First-principles data

AuAg$_{2}$RhBa$_{6}$ [P2$_{1}$/c] by r²SCAN -> calculated band gap with spin-orbit coupling 0.00 eV
Ba6AgAu5 [Immm] by r²SCAN -> calculated band gap with spin-orbit coupling 0.00 eV
GaPt$_{6}$Mn$_{5}$ [Immm] by r²SCAN -> calculated band gap with spin-orbit coupling 0.00 eV
Rb$_{5}$Sb$_{2}$Br$_{2}$ [Cmce] by r2SCAN+rVV10 -> calculated band gap with spin-orbit coupling 0.00 eV